Experiment gives unstrained Co (P63/mmc) a Sommerfeld coefficient of 4.73 mJ/(mol K²) (low-temperature specific heat). At the PBEsol+DMFT level, ε-cobalt metal (Co) (space group P4132, #213) (-2.4% biaxial strain in the (001) plane) shows a Sommerfeld coefficient γ of 15.36 mJ/(mol K²).
At the PBEsol+DMFT level, Hf2VSe4Te2 (space group C2/m) shows a Sommerfeld coefficient γ of 71.964 mJ/(mol K²).
According to PBEsol+DMFT, Ta2Nb4Al7 (space group R-3m, #166) has a Sommerfeld coefficient γ of 23.23 mJ/(mol K²).
According to r²SCAN, CaScIn2 (space group Fm-3m, #225) has a convex hull distance ΔE_hull of 80 meV/atom, a cohesive energy (E_coh) of 3.22 eV/atom, a Fermi-level density of states of 0.50 per eV per atom, a γ_bare of 4.76 mJ/(mol K²) and a density of 5.23 g/cm3.